Compound, Space group, Method, Cv(50 K) [J/(mol K)], Cv(100 K) [J/(mol K)], Cv(200 K) [J/(mol K)], Cv(298 K) [J/(mol K)], Cv(600 K) [J/(mol K)], Cv(1000 K) [J/(mol K)]
Ga2Al2As2O9, Pbam, r²SCAN, 32, 96, 201, 266, 339, 360
BaCoTeO6, C2, r²SCAN+U, 30.6, 68.4, 128.7, 165.6, 206.1, 217.8
brownmillerite Ca2MnGaO5, Pnma, r²SCAN+U, 22.5, 73.8, 145.8, 179.1, 210.6, 219.6
Ba2LaTaO6, R-3, r²SCAN, 64, 123, 184, 212, 238, 245